First-principles data

Ti on Hf's site in amorphous Hf2Si2O5N2 (mean over sites) was studied in HSE06 (remark: this method missed its lab check in oxides; a learned potential made the glass; only 1 of 6 sites gave a value), where its vertical trap level above the valence band edge for q = 0 → +1 equals -0.29 eV, its vertical (Franck–Condon) 0 → +1 transition level below the CBM equals 4.92 eV, its vertical trap level above the valence band edge for q = -1 → -2 equals 4.68 eV and its vertical (Franck–Condon) -1 → -2 transition level below the CBM equals -0.38 eV.
Hf2BTe in R-3m was studied in HSE12s, where its lowest optical phonon frequency at Γ (imaginary shown as negative) equals 114.4 1/cm.
RaCu2S2 in I4/mmm was studied in r2SCAN, where its calculated E_gap equals 1.0 eV.
Within r²SCAN+rVV10, Pb2PdCl6 in P2_1/c is found to have a ∂Eg/∂p of -22.0 meV/GPa, a calculated hydrostatic deformation potential of the gap (dE_g/dlnV) of 0.68 eV, a calculated dE_g^dir/d ln V of 0.64 eV and an incompressibility K of 30.8 GPa.
Ga2AlTe3 in C2/m was studied in r²SCAN+rVV10, where its max. phonon frequency equals 383 1/cm, its highest longitudinal-optic mode frequency at the Brillouin zone centre equals 382 1/cm, its ⟨ωph⟩ equals 152 1/cm, its Debye temperature θD from the average phonon frequency equals 291 K, its largest phonon band gap equals 50 1/cm and its zero-point vibrational energy equals 28.2 meV atom⁻¹.
Within r2SCAN, Ba4LaPt3O12 in C2/m is found to have a K0 of 104 GPa.
Within r²SCAN+rVV10, Sr8BiSb5 in I-4 is found to have a K0 of 36 GPa.
Within SevenNet-0 (machine-learned potential), Cd2Hg2Se3S in Pm is found to have a lowest optical phonon frequency at Γ (imaginary shown as negative) of 21.72 1/cm.